Crystal	Symmetry	Theory	Result
LiTlS2	P-4m2	TM	unit cell volume (Z = 1) 92.26 Å³
yavapaiite-type BaZr(PO4)2	-	HSE06	unit cell volume (Z = 2) 364.3 Å³
Ba8Zr3TiSe4S12	#65	vdW-DF3-opt2	unit cell volume 1536 Å³; number of formula units Z 2
Ag2Sb (silver antimonide)	#225	r2SCAN	unit cell volume 279.2 Å³; number of formula units Z 4; volume per atom 23.26 Å³
intermetallic BaLa2Ag3	#123	r2SCAN+SOC	unit cell volume (Z = 1) 177.9 Å³
intermetallic Ti2PdZn	#123	MACE-MPA-0 (machine-learned potential)	unit cell volume (Z = 1) 63.00 Å³; volume per atom 15.75 Å³
LiGa2PSe2	#119	LDA	unit cell volume (12 atoms) 257.4 Å³
tetragonal NbRu	-	PBE	unit cell volume (2 atoms) 31.90 Å³; volume per atom 15.95 Å³
Pb2C (lead carbide)	#119	optB88-vdW	unit cell volume 311.0 Å³; number of formula units Z 4
Ti5WO13 (titanium tungsten oxide)	#2	HSE06	unit cell volume (Z = 2) 399.4 Å³; volume per atom 10.51 Å³
Mo3N4 (molybdenum nitride)	#58	r2SCAN	unit cell volume (Z = 2) 151.9 Å³
intermetallic MnFePtNi5	#74	PBEsol	unit cell volume (32 atoms) 365.1 Å³
K2NaTa3O9 (potassium sodium tantalum oxide)	#164	r2SCAN-L	unit cell volume 190.1 Å³; number of atoms in the cell 15
Sc4CP	C2/c	r2SCAN	unit cell volume 468.0 Å³; number of formula units Z 4
In4AlP4As	#119	PBEsol	unit cell volume 496.1 Å³; number of formula units Z 2
Li2Ti4N5 (lithium titanium nitride)	#164	r2SCAN	unit cell volume (Z = 1) 100.3 Å³